Ti₂Sn in #194 was studied in r2SCAN with spin–orbit coupling (remark: The undoped crystal's own electrons and holes change the coefficient by 10 μV/K or more up to 10²¹ per cm³ at 300 K, up to 10²¹ at 600 K and up to 10²¹ at 900 K, and the second set's often at heavier doping and lower temperature too. Those values hang on the overlap, and on giving electrons and holes the same relaxation time. HSE06 gives these bands no gap), where its S_undoped(300 K) equals 16 μV K⁻¹, its S_undoped(600 K) equals 8 μV K⁻¹ and its S_undoped(900 K) equals 8 μV K⁻¹.
Within r²SCAN, BaGe in #63 is found to have a ρ_calc of 5.27 g/cc, a cohesion energy of 3.68 eV/atom and a density of states at the Fermi energy of 0.226 per eV per atom.
Rb₂CoS₂ in #72 was studied in r²SCAN, where its molecular-field ordering temperature equals 407 K and its paramagnetic Curie temperature θp equals -392 K.
Within r²SCAN, TiCoGe₂ in #55 is found to have a C11 of 243 GPa, a C12 of 85.5 GPa, a C13 of 94.0 GPa, a C22 of 255 GPa, a C23 of 106 GPa and a C33 of 331 GPa.
P-3m1 TiSe2(0001) on Cc Cu2GeS3(010), fit 2 was studied in r2SCAN+rVV10, where its shortest interatomic distance across the interface equals 2.88 Å and its interfacial dipole shift equals 0.536 eV.
chalcopyrite CuAlTe₂ (at 1 GPa) was studied in PBEsol, where its cell parameter a equals 5.965 Å, its cell length c equals 11.88 Å, its ρ_calc equals 5.432 g/cc, its mean NN distance equals 2.558 Å, its shortest Te nearest-neighbour distance equals 2.536 Å and its longest Te bond length in the first coordination shell equals 2.624 Å. In the lab, CuAlTe2 (chalcopyrite, I-42d) at ambient pressure shows a = 5.976, c = 11.8 Å (298 K) and a density of 5.47 g/cm³ (298 K).
Within MN12-SX, Ge2S3H2 in R-3 (+0.75% biaxial strain in the (0001) plane) is found to have a calculated direct band gap of 3.319 eV.
Within r²SCAN, RbBa₄F₁₀ in #139 is found to have a density of states at the Fermi energy of 0.33 per eV per atom.
MgGa5O8 in F-43m was studied in r²SCAN, where its C11 equals 249 GPa, its C12 equals 149 GPa and its C44 equals 84.7 GPa.
PrRu₂Si₂ in #139 was studied in r²SCAN, where its formation enthalpy equals -0.93 eV/atom.
amorphous aluminum silicon magnesium phosphorus oxide (Al₀.₃Si₀.₃Mg₀.₂₆P₀.₁₄O₁.₆₆) was studied in r2SCAN+rVV10 (remark: a learned potential made the glass), where its mean Born effective charge (BEC) on aluminum atoms equals 2.74 e, its mean Born effective charge (BEC) on magnesium atoms equals 2.08 e, its mean Born effective charge (BEC) on oxygen atoms equals -1.66 e, its mean Born effective charge (BEC) on phosphorus atoms equals 3.41 e and its mean Born effective charge (BEC) on silicon atoms equals 3.09 e.
Within r²SCAN, La₆Mg₂₃As in #225 is found to have a density of states at the Fermi energy of 0.68 per eV per atom.
Within r2SCAN+rVV10, C14H13Cl2NO4 in P-1 is found to have an energy above hull (E_hull) of 334 meV/atom, a cohesion energy of 4.84 eV/atom and a ρ_calc of 1.59 g/cc.
Within r²SCAN, Ni₂Cu₂AuZn₂ in #12 is found to have a ρλ along the worst axis of 8.86 ×10⁻¹⁶ Ω m².
Within r2SCAN+SOC, Ca6PtAg in Amm2 (+1.5% uniaxial strain along [010]) is found to have an electronic DOS in a window of about ±0.2 eV centered on the Fermi energy of 0.690 states/eV per atom, a strain-induced change in total energy of 0.537 meV/atom and an applied uniaxial stress (σ > 0 for tension) of 0.403 GPa.
OsSe₂Cl₁₂ in #43 was studied in r2SCAN+rVV10, where its energy above hull (E_hull) equals 0.0 meV/atom, its cohesion energy equals 2.56 eV/atom, its ρ_calc equals 3.42 g/cc and its E_form (SOC) equals -0.583 eV/atom.